Calculated properties

Task: estimate the DD-PBE0 result for calcium peroxide [Pa-3].
Answer: computed lowest direct band-gap energy E_dir 7.427 eV

Q: What does r2SCAN+rVV10 give for C₇H₅AlCl₂O₂ [P-1]?
A: The elastic tensor component C24 is 2.8 GPa, the elastic tensor component C25 is -0.4 GPa, the elastic tensor component C26 is -3.9 GPa, the elastic tensor component C34 is -0.3 GPa, the elastic tensor component C35 is -0.1 GPa and the elastic tensor component C36 is -1.0 GPa.

Q: What does DFT-HSE06 give for NaCeCuCl₆ (sodium cerium copper chloride) [C2/c]?
A: The computed VBM–CBM gap is 1.27 eV.

Task: estimate the DFT-HSE06 result for GaAl₄P₄Bi [R3m].
Answer: density of states N(E) averaged over approximately EF ± 0.2 eV 0.054 states/eV per atom

Task: estimate the an index that was given by hand result for MgBe₂As₂ (magnesium beryllium arsenide) [P-3m1] (gap: HSE06, wavelength: 365, pitch: 164, height: 292) (remark: with an index that was given by hand).
Answer: metalens zone efficiency at 365 nm 19.9 %, film refractive index at 365 nm 4.30 and extinction coefficient k of the film at 365 nm 0.32

Task: estimate the r2SCAN+rVV10 result for ordered AgIn₀.₅Ga₀.₅TeSe [C2].
Answer: ΔEf -0.40 eV per atom

Q: What does r2SCAN+rVV10 give for ZrH₂ (101) on ScAl₃N₄ (010) [wurtzite (11-20)] (remark: this method failed a lab check: work of separation)?
A: The work per unit area to separate the interface into two free surfaces is 1.57 J/m².

Q: What does DFT-HSE06 give for Li₃ClF₂ [Immm]?
A: The computed direct band gap is 8.30 eV and the computed energy gap including spin-orbit interaction is 8.16 eV.

Task: estimate the r2SCAN+SOC result for a lithium atom occupying a magnesium lattice site in Mg₂Pt₉Sb (magnesium platinum antimonide) [P4/mmm] (1 out of 8) (remark: doubtful: it includes the strain energy of another functional's geometry).
Answer: substitution energy 0.91 eV

Q: What does DFT-r2SCAN give for Au3VTe4 [P-43m] (on the lattice of Ag3VTe4)?
A: The wavenumber of the lowest-lying optical phonon at the Brillouin zone centre (negative if imaginary) is 34.79 cm⁻¹.

Task: estimate the DFT-r2SCAN result for BaLu₂O₄ (barium lutetium oxide) [Pnma].
Answer: mean linear expansion coefficient α at 1000 K 10.4 ×10⁻⁶ K⁻¹ and mean linear expansion coefficient α at 1300 K 10.5 ×10⁻⁶ K⁻¹

Q: What does r2SCAN with hybrid band edges give for a-Ba₀.₅Si₀.₅O₁.₂₉N₀.₁₄/GaN (remark: a learned potential made the glass)?
A: The VBO (hole barrier) is 0.36 eV.

Q: What does r2SCANh give for MnPo [P4/nmm]?
A: The ΔEf is -0.53 eV per atom.

Task: estimate the strained cells' levels (r2SCAN, without spin-orbit coupling) result for As₂Te₂Se [R-3m] (temperature: 600, bands: hse06, carriers: electrons, doping: 19).
Answer: conduction-band deformation potential 4.5 eV

Q: What does DFT-r2SCAN give for LaAg₃Ga intermetallic [Cmcm]?
A: The average QTAIM atomic volume of La is 23.8 Å³, the average QTAIM atomic volume of Ag is 21.8 Å³ and the average QTAIM atomic volume of Ga is 19.5 Å³.

Task: estimate the DFT (LDA) result for RbCuAlF₆ (rubidium copper aluminum fluoride) [P312].
Answer: spin polarization ratio near the Fermi energy -100 % and maximum atom-resolved spin moment 0.735 μB

Task: estimate the r2SCAN+U result for CaLaFeTaO₆ [Pc].
Answer: La 5d PDOS per atom integrated over occupied states 1.2, La 5d-band center vs. VBM (occupied states) -4.47 eV, La 4f PDOS per atom integrated over occupied states 0.2, La 4f-band center vs. VBM (occupied states) -3.38 eV, Fe 3d PDOS per atom integrated over occupied states 6.1 and Fe 3d-band center vs. VBM (occupied states) -3.48 eV

Q: What does r2SCAN+SOC give for Ba₄Cu₂Au intermetallic [C2/m] (remark: doubtful: it includes the strain energy of another functional's geometry)?
A: The enthalpy of mixing ΔH_mix from the C2/m end members Ba₄Au₃ and Ba₄Cu₃ is 11.42 meV/atom.

Task: estimate the r2SCAN+rVV10 result for Y₄AuTeSe₂ [P2/m].
Answer: bulk modulus K 72 GPa

Q: What does r2SCAN+U give for double perovskite Ca₂MnReO₆?
A: The elastic tensor component C44 is 84.2 GPa, the elastic tensor component C55 is 64.3 GPa, the elastic tensor component C66 is 59.8 GPa, the elastic tensor component C15 is 6.2 GPa, the elastic tensor component C25 is -4.6 GPa and the elastic tensor component C35 is 8.6 GPa.

Q: What does DFT-r2SCAN give for Cu₆InAl₆ intermetallic [Immm]?
A: The mean atomic volume is 14.3 Å3/atom.

Q: What does r2SCAN+rVV10 give for Ba₃SeS₂ [Immm]?
A: The elastic tensor component C44 is 17.6 GPa, the elastic tensor component C55 is 43.0 GPa and the elastic tensor component C66 is 17.7 GPa.

Task: estimate the r2SCAN+U result for GeWF₆ [R-3].
Answer: E_hull 64 meV/atom and volumetric mass density 5.11 g/cm3

Q: What does diffusion Monte Carlo give for lithium perchlorate [Pnma] (structure from r2SCAN relaxation)?
A: The cohesive energy per atom is 2.84 eV per atom.